First-principles data

BiScSe3 in R3m, at 600 K by r²SCAN+rVV10 => median mean free path Λ of thermal energy carriers 23 nm, median vg (heat carriers) 1.8 km/s, median lifetime of heat-carrying phonons 11 ps
Ta3AgO8 in No. 72, absolute temperature 600 K by r²SCAN => median mean free path Λ of thermal energy carriers 1.0 nm, median vg (heat carriers) 2.5 km/s, median lifetime of heat-carrying phonons 0.57 ps
Al7C3N3 in No. 186, absolute temperature 300 K by r²SCAN => median mean free path Λ of thermal energy carriers 60 nm, median vg (heat carriers) 5.1 km/s, median lifetime of heat-carrying phonons 11 ps
Pd5B2 in No. 15, absolute temperature 300 K by r²SCAN => median mean free path Λ of thermal energy carriers 9.5 nm, median vg (heat carriers) 2.1 km/s, median lifetime of heat-carrying phonons 3.8 ps